Computed values

r2SCAN with HSE06 band edges predicts that N incorporated on the O sublattice in takedaite (Ca3(BO3)2) (in the growth environment that most promotes this defect) has a formation energy with Fermi level at valence band top (charge +2) of 1.19 eV, a formation energy with Fermi level at valence band top (charge +1) of 1.61 eV, a formation energy with Fermi level at valence band top (charge 0) of 2.37 eV and a formation energy with Fermi level at valence band top (charge -1) of 5.17 eV.

r2SCAN+rVV10 with HSE06 band edges predicts that Br incorporated on the Se sublattice in Mg2TeSe [No. 122] (in the growth environment that most promotes this defect) has a formation energy with Fermi level at valence band top (charge +1) of -1.64 eV, a formation energy with Fermi level at valence band top (charge 0) of 1.51 eV and a formation energy with Fermi level at valence band top (charge -1) of 4.81 eV.

r2SCAN with HSE06 band edges predicts that a Ba monovacancy in Ba2MgSi2O7 [No. 15] (in the growth environment that most promotes this defect) (remark: further charges may be stable) has a formation energy with Fermi level at valence band top (charge +1) of 5.61 eV, a formation energy with Fermi level at valence band top (charge 0) of 5.04 eV, a formation energy with Fermi level at valence band top (charge -1) of 5.35 eV and a formation energy with Fermi level at valence band top (charge -2) of 7.57 eV.

r2SCAN+rVV10 with HSE06 band edges gives S on Se's site in 2H-MoSeS [P63mc] (in the growth that favours it most) a formation energy with Fermi level at valence band top (charge 0) of -0.02 eV.

r2SCAN+rVV10 with HSE06 band edges predicts that As incorporated on the Se sublattice in In2Se3 [No. 44] (defect at 4d (0, 0.35, 0.21), synthesis conditions under which it forms most readily) has a formation energy with Fermi level at valence band top (charge 0) of 1.13 eV and a formation energy with Fermi level at valence band top (charge -1) of 1.23 eV.

r2SCAN with HSE06 band edges predicts that an interstitial H atom in half-Heusler HfCoSb (in the growth environment that most promotes this defect) has a formation energy with Fermi level at valence band top (charge +1) of 0.60 eV and a formation energy with Fermi level at valence band top (charge -1) of 2.99 eV.

r2SCAN+rVV10 with HSE06 band edges predicts that Br on Se's site in orthorhombic SiSe2 [Ibam] (in the growth that favours it most) has a formation energy with Fermi level at valence band top (charge +1) of 0.09 eV, a formation energy with Fermi level at valence band top (charge 0) of 1.57 eV and a formation energy with Fermi level at valence band top (charge -1) of 3.59 eV.

r2SCAN+rVV10 with HSE06 band edges gives N incorporated on the Te sublattice in ZnBeTe2 [No. 31] (2a site (0, 0.39, 0.27), most favorable growth conditions for the defect) a formation energy with Fermi level at valence band top (charge 0) of 3.28 eV and a formation energy with Fermi level at valence band top (charge -1) of 3.34 eV.

r2SCAN with HSE06 band edges gives F on O's site in cristobalite-type BAsO4 [I-4] (in the growth that favours it most) (remark: further charges may be stable) a formation energy with Fermi level at valence band top (charge +1) of -2.11 eV, a formation energy with Fermi level at valence band top (charge 0) of 1.90 eV and a formation energy with Fermi level at valence band top (charge -1) of 5.78 eV.

r2SCAN with HSE06 band edges gives an Y-on-Mg antisite in spinel Y2MgS4 [No. 227] (in the growth environment that most promotes this defect) (remark: further charges may be stable) a formation energy with Fermi level at valence band top (charge +1) of -2.10 eV and a formation energy with Fermi level at valence band top (charge 0) of 0.63 eV.

r2SCAN+rVV10 with HSE06 band edges gives C incorporated on the Bi sublattice in Sr2ZnBiP [No. 11] (in the growth environment that most promotes this defect) a formation energy with Fermi level at valence band top (charge +1) of 3.95 eV, a formation energy with Fermi level at valence band top (charge 0) of 3.80 eV and a formation energy with Fermi level at valence band top (charge -1) of 3.81 eV.

r2SCAN+rVV10 with HSE06 band edges predicts that Ni incorporated on the Cu sublattice in stannite Cu2CdGeTe4 (in the growth environment that most promotes this defect) (remark: further charges may be stable) has a formation energy with Fermi level at valence band top (charge 0) of 0.78 eV and a formation energy with Fermi level at valence band top (charge -1) of 1.52 eV.

r2SCAN+rVV10 with HSE06 band edges predicts that Sb incorporated on the Sn sublattice in Cd2Sn2AsP3 [No. 5] (in the growth environment that most promotes this defect) has a formation energy with Fermi level at valence band top (charge +1) of 0.32 eV and a formation energy with Fermi level at valence band top (charge 0) of 1.28 eV.

r2SCAN with HSE06 band edges gives Ce on Li's site in Li3BN2 [P21/c] (site 4e at 0.25 0.52 0.5, in the growth that favours it most) (remark: further charges may be stable) a formation energy with Fermi level at valence band top (charge +3) of -3.12 eV, a formation energy with Fermi level at valence band top (charge +2) of -2.49 eV, a formation energy with Fermi level at valence band top (charge +1) of 0.68 eV, a formation energy with Fermi level at valence band top (charge 0) of 4.15 eV, a formation energy with Fermi level at valence band top (charge -1) of 8.27 eV and a formation energy with Fermi level at valence band top (charge -2) of 12.31 eV.

r2SCAN with HSE06 band edges predicts that Al incorporated on the Ti sublattice in Ba2HfTiO6 [No. 99] (in the growth environment that most promotes this defect) has a formation energy with Fermi level at valence band top (charge +1) of 0.87 eV and a formation energy with Fermi level at valence band top (charge -1) of 2.25 eV.

r2SCAN with HSE06 band edges predicts that La incorporated on the Ca sublattice in Ca2Al2Sn2O9 [No. 60] (in the growth environment that most promotes this defect) (remark: further charges may be stable) has a formation energy with Fermi level at valence band top (charge +1) of -3.01 eV and a formation energy with Fermi level at valence band top (charge -1) of 6.98 eV.